{"compound": "cobalt gold antimonide (CoAuSb4)", "space_group": "#12", "method": "rev-vdW-DF2", "volume of the unit cell [Å³]": 274.1, "number of atoms in the cell": 12}
{"compound": "rubidium hafnium chloride (Rb2HfCl6)", "space_group": "#148", "method": "PET-OMat-S (machine-learned potential)", "unit cell volume (hexagonal axes, Z = 3) [Å³]": 850.4}
{"compound": "MgSb2O6", "space_group": "P42/mnm", "method": "r2SCAN", "cell volume [Å³]": 202.1, "number of formula units Z": 2}
{"compound": "magnesium silver bismuth antimonide (Mg2Ag2BiSb)", "space_group": "#115", "method": "PET-OMAD-S (machine-learned potential)", "unit cell volume [Å³]": 140.7, "number of formula units Z": 1}